Simulation summary

r2SCAN+rVV10 shifted to the HSE06 gap gives triclinic C₁₄H₁₉BF₂O₃ (space group P1̄, No. 2) a principal refractive index at 589 nm (47° from a) of 1.58, a refractive index at 27° from [001] at a wavelength of 589 nm of 1.66 and an index of refraction at 36° to the b-axis for a wavelength of 589 nm of 1.76.

r2SCAN+rVV10 shifted to the HSE06 gap gives trigonal GaGeSe₃ (space group P3̄1m, No. 162) a no(589 nm) of 3.89 and a RI at 589 nm (along c) of 3.12.

r2SCAN shifted to the HSE06 gap predicts that monoclinic RbPbPO₄ (space group P2₁/m, No. 11) has a n (λ = 589 nm, E nearly ⊥ ab) of 1.74, a refractive index along the b axis at 589 nm of 1.77 and a principal refractive index at 589 nm (9° from a) of 1.79.

r2SCAN+U shifted to the HSE06 gap gives KNa2CrO4 (space group I222) a refractive index at 589 nm for light polarized along a of 1.80, a refractive index along the b axis at 589 nm of 1.75 and a RI at 589 nm (along c) of 1.76.

r2SCAN+rVV10 shifted to the HSE06 gap gives monoclinic Nd₇S₆Cl₉ (space group P2/c, No. 13) a refractive index along the b axis at 589 nm of 2.19, a refractive index at 32° from [001] at a wavelength of 589 nm of 2.29 and a principal refractive index at 589 nm (39° from a) of 2.31.

r2SCAN+rVV10 shifted to the HSE06 gap gives triclinic C₃₂H₂₈N₁₀O₄S₂ (space group P1̄, No. 2) an index of refraction at 41° to the b-axis for a wavelength of 589 nm of 1.77, a refractive index at 39° from [001] at a wavelength of 589 nm of 1.83 and a principal refractive index at 589 nm (46° from a) of 2.10.

r2SCAN+rVV10 shifted to the HSE06 gap predicts that hexagonal Rb3Sb (space group P63/mmc) has a no(589 nm) of 2.01 and a RI at 589 nm (along c) of 3.02.

r2SCAN shifted to the HSE06 gap gives tetragonal Be₂SnSiP₄ (space group I4̄, No. 82) a no(589 nm) of 3.36 and a RI at 589 nm (along c) of 3.25.

r2SCAN shifted to the HSE06 gap gives trigonal Sr₃Al₂HfO₈ (space group P3̄m1, No. 164) a no(589 nm) of 1.83 and a RI at 589 nm (along c) of 1.87.

r2SCAN shifted to the HSE06 gap gives monoclinic Sr₂AgMoO₆ (space group P2₁/c, No. 14) a refractive index at 26° from [001] at a wavelength of 589 nm of 1.67, a refractive index along the b axis at 589 nm of 1.93 and a principal refractive index at 589 nm (11° from a) of 1.88.

r2SCAN shifted to the HSE06 gap + SOC predicts that tetragonal Ca₄Bi₂O (space group I4/mmm, No. 139) has a no(589 nm) of 3.44 and a RI at 589 nm (along c) of 3.57.

r2SCAN shifted to the HSE06 gap predicts that Ba2Hf3O8 (space group C2/m) has a refractive index at 589 nm for light polarized along a of 1.88, a RI (λ = 589 nm, ⊥ ab plane) of 1.93 and a refractive index along the b axis at 589 nm of 1.94.

r2SCAN+U shifted to the HSE06 gap predicts that tetragonal NiPtHfO₆ (space group P4₂nm, No. 102) has a no(589 nm) of 1.40 and a RI at 589 nm (along c) of 1.66.

r2SCAN+U+rVV10 shifted to the HSE06 gap predicts that trigonal Mg₄NiO₄(OH)₂ (space group P3̄m1, No. 164) has a no(589 nm) of 1.73 and a RI at 589 nm (along c) of 1.75.

r2SCAN shifted to the HSE06 gap gives trigonal RbNaHgF₆ (space group P312, No. 149) a no(589 nm) of 1.74 and a RI at 589 nm (along c) of 1.69.

r2SCAN shifted to the HSE06 gap predicts that cheremnykhite (Pb₃Zn₃V₂TeO₁₄) has a no(589 nm) of 2.09 and a RI at 589 nm (along c) of 2.10. When Pb3Zn3V2TeO14 (cheremnykhite) is measured, the refractive index is 1.997 (at 589 nm, greatest principal value).